Task: estimate the PBEsol with the coupling to phonons result for La3Mg (space group P4/mmm, No. 123).
Answer: electronic heat capacity coefficient γ_el 29.63 mJ/(mol K²)

Q: What does PBEsol with the coupling to phonons give for Zr3ZnS (space group Cmcm, No. 63)?
A: The electronic heat capacity coefficient γ_el is 16.28 mJ/(mol K²).